Calculated properties

## MgLaNi2Sb2 (P-3m1)
r2SCAN results
cell volume V: 121.3 Å³
number of atoms in the cell: 6

## GeSc2Se2Te2 (R3m)
LDA results
cell volume V (hexagonal axes): 513.6 Å³
number of atoms in the cell: 21

## Na4K2I5Cl (C2/m)
HSE06 results
cell volume V: 858.6 Å³
number of atoms in the cell: 24
volume per atom: 35.78 Å³

## Ni2CuSn intermetallic (F-43m)
PET-OMat-S (machine-learned potential) results
cell volume V (Z = 4): 214.2 Å³

## Ag2ZnSiSO3 (Pc)
r2SCAN results
cell volume V: 233.2 Å³
number of formula units Z: 2

## magnesium iridium zinc silicide (Mg3Ir2ZnSi2) (P3m1)
LDA results
cell volume V: 124.2 Å³
number of atoms in the cell: 8
volume per atom: 15.52 Å³

## TaCoB2 (Pnma)
r2SCAN results
cell volume V: 150.2 Å³
number of formula units Z: 4
volume per atom: 9.390 Å³

## potassium silver cobalt fluoride (K3AgCo2F9) (C2/m)
r2SCAN+U results
cell volume V (30 atoms): 430.2 Å³

## SbS2 (C2/c)
PET-MAD-S 1.6 (machine-learned potential) results
cell volume V (Z = 8): 585.1 Å³
volume per atom: 24.38 Å³

## strontium boride (Sr2B) (I4/mmm)
r2SCAN results
cell volume V: 4150 Å³
number of formula units Z: 36
volume per atom: 38.43 Å³

## rubidium lithium sulfide (RbLiS) (P4/nmm)
PET-OMAD-S (machine-learned potential) results
cell volume V: 137.1 Å³
number of atoms in the cell: 6

## Li3SbSe4 (I-42m)
LDA results
cell volume V: 380.3 Å³
number of atoms in the cell: 16
volume per atom: 23.77 Å³

## titanium platinum silicide (TiPtSi) (F-43m)
r2SCAN results
cell volume V: 202.0 Å³
number of formula units Z: 4

## hafnium titanium aluminum carbide (Hf2TiAlC4) (Pmmm)
AM05 results
cell volume V: 89.22 Å³
number of formula units Z: 1

## lanthanum ruthenium aluminum oxide (La2RuAlO6) (R-3)
PBEsol results
cell volume V (hexagonal axes, 30 atoms): 345.0 Å³

## MoMn2O6 (P-31m)
r2SCAN results
cell volume V (9 atoms): 88.67 Å³